Simulation summary

When orthorhombic Gd7O12Y [I2_12_12_1] is calculated with r2SCAN and HSE06, the wavenumber of the most intense infrared band is 264 1/cm, the integrated molar absorption coefficient of the strongest IR band is 2117 km/mol, the total infrared absorption intensity is 16623 km/mol and the wavenumber of the highest-lying longitudinal polar phonon is 601 1/cm.

We ran r2SCAN+D3(BJ)-ATM on Ba3Sr3AsP2Br3 [Cm] and found that its ε(0) is 12.

We ran r2SCAN+rVV10 with HSE06 band edges on a vacant gallium site in orthorhombic CuGaLa2Se5 [Cmc2_1] (in the growth that favours it most) (remark: further charges may be stable) and found that its charge-state +1 formation energy (EF at the VB maximum) is 1.72 eV, its charge-state -1 formation energy (EF at the VB maximum) is 2.49 eV and its charge-state -3 formation energy (EF at the VB maximum) is 4.14 eV.

We ran HSE06 on rhombohedral MgMnO2 [R-3m] and found that its max abs(m) in Mn atomic spheres is 4.25 μB.

We ran r2SCAN+U on CsVOF3 [Pbam] (at 300 K) and found that its a-axis κph within one 100 nm crystallite is 0.60 W/mK and its lattice thermal conductivity along the b axis within a single 100 nm grain is 0.47 W/mK.

We ran r²SCAN on orthorhombic As3Ca3Ir2 [Cmcm] and found that its absorption cross section per unit volume of a small sphere in water from 400 to 700 nm is 21 μm²/μm³ and its absorption cross section per unit volume of a small sphere in water from 700 to 1350 nm is 8.0 μm²/μm³.

We ran LDA on a substitutional chlorine impurity at the sulfur site in rhombohedral Ga2SSe [R-3m] (1 in 8) (remark: doubtful: the moment doesn't fit the electron count, so bands are partly filled on this k-mesh) and found that its total magnetization of the cell is 0.630 μB and its max. atomic spin moment ms is 0.125 μB.

We ran r2SCAN+rVV10 on Pd as a dilute alloying solute in cubic Sb3Tb4 [I-43d] (remark: it replaces Sb) and found that its solution energy at the solubility limit is 0.50 eV and its solute relaxation volume is -5.1 Å³ per solute atom.

When rhombohedral AlBiO3 is calculated with r²SCAN, the density ρ is 8.49 g/cm^3, the decomposition energy ΔEd (compound minus competing phases) is 52 meV atom⁻¹ and the cohesive energy Ec is 5.13 eV per atom. In experiments on it, the density is 8.201 g/cm³ (perovskite, from unit-cell volume).

When conduction electrons in orthorhombic CaO3Sn2 [Pnma] is calculated with r2SCAN+SOC, the maximum S²σ/τ at room temperature is 4.0 ×10¹⁰ W/(m K² s), the maximum S²σ/τ at 600 K is 10 ×10¹⁰ W/(m K² s) and the maximum S²σ/τ at 900 K is 17 ×10¹⁰ W/(m K² s).

We ran r²SCAN on monoclinic NPt2Sr6 [P2_1/c] and found that its ⟨q_Bader⟩(Sr) is 1.16 e, its ⟨q_Bader⟩(Pt) is -2.48 e and its ⟨q_Bader⟩(N) is -2.00 e.

We ran r2SCAN+U on monoclinic U3F12·H2O [Cm] and found that its energy above hull (E_hull) is 0.0 meV atom⁻¹ and its density ρ is 6.63 g/cm^3.

We ran r²SCAN on orthorhombic S2Sc3Se [Immm] and found that its Se-site Vzz is -3.33 ×10²¹ V/m², its Se quadrupolar asymmetry parameter ηQ is 0.82, its S-site Vzz is 0.68 ×10²¹ V/m², its S quadrupolar asymmetry parameter ηQ is 0.42, its abs(CQ) for S is 1.15 MHz and its highest S NQR frequency is 0.589 MHz.

When monoclinic Ca3Co4Ga2(010) [C2/m] (6.1 Å film) is calculated with r²SCAN (remark: doubtful), the electron work function is 3.3 eV.

We ran r²SCAN on orthorhombic CoNa2Se2 [Ibam] and found that its average second-order on-site IFC of Na atoms is 27 N/m, its average second-order on-site IFC of Co atoms is 118 N/m and its average second-order on-site IFC of Se atoms is 89 N/m.

When monoclinic Hf4In5Mn2 [P2/m] is calculated with r²SCAN, the density ρ is 10.24 g/cm^3, the decomposition energy ΔEd (compound minus competing phases) is 30 meV atom⁻¹, the cohesive energy Ec is 4.20 eV per atom and the DOS at EF is 0.48 per eV per atom.